compound & space group & method & remark & result \\
\hline
Os$_7$Hf$_4$Si$_6$ & #229 & PBE & - & cell volume 524.3 Å³; number of atoms in the cell 34 \\
BeWO4 & F-43m & PBEsol & - & cell volume 477.8 Å³; number of atoms in the cell 24 \\
WTaS$_4$ & #187 & rVV10 & - & cell volume 115.0 Å³; number of atoms in the cell 6 \\
Zr$_4$CO$_3$ & #10 & r2SCAN+SOC & - & cell volume 98.68 Å³; number of atoms in the cell 8 \\
CuSnO$_2$ & #99 & LDA & doubtful: it relaxed to a cell whose proportions differ from the given one's by over 8% & cell volume 55.42 Å³; number of atoms in the cell 4; volume per atom 13.85 Å³ \\
Cs$_2$SbHCl$_6$ & #8 & r2SCAN+rVV10 & - & cell volume 585.6 Å³; number of formula units Z 2 \\
ZrLi$_2$RbKTe$_4$ & #3 & SG4 & - & cell volume 305.5 Å³; number of atoms in the cell 9 \\
RhNiYSi$_2$ & #119 & r2SCAN & - & cell volume (10 atoms) 155.6 Å³ \\
Ti4CoGa3 & P4/mmm & r2SCAN+rVV10 & - & cell volume 117.2 Å³; number of formula units Z 1 \\
HfAl$_2$BaO$_6$ & #123 & PBE & - & cell volume (10 atoms) 107.5 Å³; volume per atom 10.75 Å³ \\
AsS2 & P21 & rVV10 & - & cell volume 554.9 Å³; number of atoms in the cell 24 \\
AlMoNbTi & #99 & HSEsol & - & cell volume 63.81 Å³; number of formula units Z 1; volume per atom 15.95 Å³ \\
Hf$_2$O & #164 & mBEEF & - & cell volume 44.79 Å³; number of formula units Z 1 \\
Zn$_2$Cd$_3$Te$_5$ & #8 & HSE06 & - & cell volume 653.3 Å³; number of formula units Z 2 \\
Sr$_6$Na$_{20}$P$_3$ & #147 & PBEsol & - & cell volume (Z = 1) 1100 Å³ \\
BiFe$_2$SbO$_8$ & #71 & HSE06 & not the ground state & cell volume (24 atoms) 275.6 Å³; volume per atom 11.49 Å³ \\
NaCs$_3$O & #194 & r2SCAN+rVV10 & - & cell volume 535.8 Å³; number of atoms in the cell 10 \\
Ga$_4$In$_2$O$_9$ & #165 & r2SCAN & - & cell volume (Z = 2) 320.1 Å³ \\
HfZrPb$_2$O$_6$ & #99 & MACE-MPA-0+D3(BJ) (machine-learned potential) & - & cell volume 146.1 Å³; number of formula units Z 1 \\
Ni5GaAs & P4/mmm & PBEsol & - & cell volume (7 atoms) 82.53 Å³; volume per atom 11.79 Å³ \\
Al$_5$Ga$_2$As$_5$Sb$_2$ & #160 & GFN1-xTB (tight binding) & - & cell volume (hexagonal axes) 991.3 Å³; number of formula units Z 3 \\
AgNb$_2$C & #166 & HSE06 & - & cell volume (hexagonal axes, 12 atoms) 181.7 Å³ \\
SnGaBa$_2$P & #11 & PBEsol & - & cell volume (10 atoms) 334.2 Å³; volume per atom 33.42 Å³ \\
SnPbPt$_2$Th$_2$ & #115 & r2SCAN+rVV10 & - & cell volume (Z = 1) 157.3 Å³ \\
Sc4CoRu3C8 & I-42m & PBEsol & - & cell volume (32 atoms) 353.6 Å³ \\
zircon-type scandium arsenate & - & r2SCAN+D4 & - & cell volume 274.6 Å³; number of formula units Z 4; volume per atom 11.44 Å³ \\
Ru2ZrSn & Fm-3m & r2SCAN & - & cell volume (Z = 4) 266.4 Å³ \\
Be2B2O5 & Ccc2 & r2SCAN & - & cell volume 269.6 Å³; number of formula units Z 4 \\
CuCo$_3$Ta$_2$ & #166 & WC & - & cell volume (hexagonal axes, 18 atoms) 225.4 Å³ \\
GaAl$_3$BaO$_7$ & #173 & r2SCAN & - & cell volume (Z = 2) 285.7 Å³ \\
Sr-122 & #139 & LAK & doubtful & cell volume 185.4 Å³; number of formula units Z 2 \\
3R-tantalum disulfide & - & r2SCAN+rVV10 & - & cell volume (hexagonal axes, 9 atoms) 176.8 Å³ \\